With r²SCAN+U, we obtain for DyCrO3 in Pnma (remark: without scattering by spins) an a-axis lattice thermal conductivity κ_lat at 300 K (r2SCAN+U, phonon BTE) of 9.97 W/m·K, a lattice contribution to the thermal conductivity along b at 300 K (Peierls–Boltzmann equation, r2SCAN with a Hubbard U correction) of 9.31 W/m·K, a lattice thermal conductivity along the c axis at 300 K (BTE, r2SCAN+U) of 9.42 W/m·K, a lattice thermal conductivity along the most conductive direction at 300 K (BTE, r2SCAN+U) of 9.97 W/m·K and an average lattice thermal conductivity of the isotopically pure crystal at 300 K (BTE, r2SCAN+U) of 9.63 W/m·K.
With r²SCAN+U, we obtain for Cu5Cr2O10 in P-1 (remark: without scattering by spins) an a-axis lattice thermal conductivity κ_lat at 300 K (r2SCAN+U, phonon BTE) of 3.03 W/m·K, a lattice contribution to the thermal conductivity along b at 300 K (Peierls–Boltzmann equation, r2SCAN with a Hubbard U correction) of 2.12 W/m·K, a lattice thermal conductivity along the c axis at 300 K (BTE, r2SCAN+U) of 2.88 W/m·K, a lattice thermal conductivity along the most conductive direction at 300 K (BTE, r2SCAN+U) of 4.00 W/m·K and an average lattice thermal conductivity of the isotopically pure crystal at 300 K (BTE, r2SCAN+U) of 2.80 W/m·K.